First-principles data

calcite-type ScBO3; DFT-PBEsol; unit-cell volume (hexagonal axes, Z = 6) 299.3 Å³
RuCoNi (space group I4mm); MACE-MPA-0 (machine-learned potential); unit-cell volume (6 atoms) 72.11 Å³
KNaTiF6 (space group P312); PET-OMat-S (machine-learned potential); unit-cell volume 155.6 Å³; number of formula units Z 1; volume per atom 17.29 Å³
Ni5S8 (space group C2/m); DFT-PBE; unit-cell volume 403.9 Å³; number of formula units Z 2
AlBNP (space group P3m1); PET-MAD-S 1.6+D3(BJ) (machine-learned potential); unit-cell volume 45.39 Å³; number of atoms in the cell 4
AgGaSnSe4 (space group I-4); HSEsol; unit-cell volume 369.6 Å³; number of atoms in the cell 14; volume per atom 26.40 Å³
Ti2Nb2N3 (space group C2/m); MACE-MPA-0 (machine-learned potential); unit-cell volume (14 atoms) 158.6 Å³
RbNCO (space group R3m); LAK; unit-cell volume (hexagonal axes, Z = 3) 265.0 Å³
CrV2W3O17 (space group P1); r2SCAN+rVV10; unit-cell volume (Z = 2) 588.3 Å³
In2NP (space group R3m); DFT (LDA); unit-cell volume (hexagonal axes, 12 atoms) 237.5 Å³
Ba2PtCu (space group Amm2); DFT-PBEsol; unit-cell volume (Z = 2) 232.5 Å³; volume per atom 29.06 Å³
Sr2AuO2Br (space group R-3m); DFT-r2SCAN; unit-cell volume (hexagonal axes, 18 atoms) 417.4 Å³
MoNi3Al2 (space group P4/mmm); DFT-r2SCAN; unit-cell volume (Z = 1) 72.53 Å³
Hf6CoS2 (space group P-62m); DFT-PBEsol; unit-cell volume 154.5 Å³; number of formula units Z 1
NaBaAs (space group P63mc); r2SCAN+rVV10; unit-cell volume (Z = 2) 178.5 Å³
HgTe (space group P4/mcc); DFT-r2SCAN; unit-cell volume 678.4 Å³; number of atoms in the cell 16
Cu2HgSiS3Se (space group Cm); DFT-r2SCAN; unit-cell volume (16 atoms) 319.8 Å³; volume per atom 19.99 Å³
Al3SbTe2 (space group Immm); DFT-PBEsol; unit-cell volume 284.9 Å³; number of atoms in the cell 12
TaNbW2Mo2 (space group Amm2); DFT-PBEsol; unit-cell volume 192.7 Å³; number of formula units Z 2
SrCuSb (space group P63/mmc); DFT-PBE; unit-cell volume 159.2 Å³; number of formula units Z 2
ScAs3S6 (space group P3); r2SCAN+rVV10; unit-cell volume (60 atoms) 1505 Å³
NbGa3 (space group I4/mmm); DFT-PBE; unit-cell volume 128.7 Å³; number of formula units Z 2
Ni6GeSb (space group Pmm2); DFT-r2SCAN; unit-cell volume (8 atoms) 94.32 Å³; volume per atom 11.79 Å³
C13H20O2 (space group Cc); r2SCAN+rVV10; unit-cell volume 1148 Å³; number of formula units Z 4